DFT results

With r²SCAN, we obtain for Ca4AgGa3 in Pmm2 a CIELAB lightness of 81, a colour parameter a* of 3, a b* coordinate in CIELAB colour space of 3 and a C* of 4. Calculations on Cu3Au2Si in No. 8 with r²SCAN yield a CIELAB lightness of 83, a colour parameter a* of 3, a b* coordinate in CIELAB colour space of 5 and a C* of 6. With r²SCAN, we obtain for LaPdZnSi2 in No. 119 a CIELAB lightness of 74, a colour parameter a* of 0.00, a b* coordinate in CIELAB colour space of -4 and a C* of 4. With r²SCAN, we obtain for MoAlB4 in No. 71 a CIELAB lightness of 68, a colour parameter a* of -2, a b* coordinate in CIELAB colour space of 1 and a C* of 2. Calculations on La2Ni4Ga3Sn in No. 115 with r²SCAN yield a CIELAB lightness of 78, a colour parameter a* of 2, a b* coordinate in CIELAB colour space of 8 and a C* of 9. Calculations on Mo3SnN in Pm-3m with r²SCAN yield a CIELAB lightness of 83, a colour parameter a* of 5, a b* coordinate in CIELAB colour space of 2 and a C* of 6. With r²SCAN, we obtain for CeCd3 in No. 225 a CIELAB lightness of 78, a colour parameter a* of 1, a b* coordinate in CIELAB colour space of 6 and a C* of 6. Calculations on YBi2WO8 in No. 65 with r²SCAN yield a CIELAB lightness of 55, a colour parameter a* of -2, a b* coordinate in CIELAB colour space of -2 and a C* of 3. With r²SCAN, we obtain for B2 SmTl a CIELAB lightness of 83, a colour parameter a* of -1, a b* coordinate in CIELAB colour space of 2 and a C* of 2. With r²SCAN, we obtain for Sc2SbO in Pmmn a CIELAB lightness of 67, a colour parameter a* of -1, a b* coordinate in CIELAB colour space of -2 and a C* of 3. Calculations on HfPt8Cu2 in No. 12 with r²SCAN yield a CIELAB lightness of 84, a colour parameter a* of 0.00, a b* coordinate in CIELAB colour space of 6 and a C* of 6. With r²SCAN, we obtain for Au6Ge2Bi in No. 12 a CIELAB lightness of 90, a colour parameter a* of 0.00, a b* coordinate in CIELAB colour space of 1 and a C* of 2. With r²SCAN, we obtain for Fe4Rh3 in No. 139 a CIELAB lightness of 82, a colour parameter a* of 1, a b* coordinate in CIELAB colour space of 1 and a C* of 2. Calculations on Ca2Zn3 in No. 63 with r²SCAN yield a CIELAB lightness of 88, a colour parameter a* of 1, a b* coordinate in CIELAB colour space of 4 and a C* of 4. With r²SCAN, we obtain for YMgNi in No. 189 a CIELAB lightness of 83, a colour parameter a* of -2, a b* coordinate in CIELAB colour space of 3 and a C* of 4. Calculations on Ca2RuIrGe2 in No. 72 with r²SCAN yield a CIELAB lightness of 73, a colour parameter a* of 4, a b* coordinate in CIELAB colour space of 10 and a C* of 10.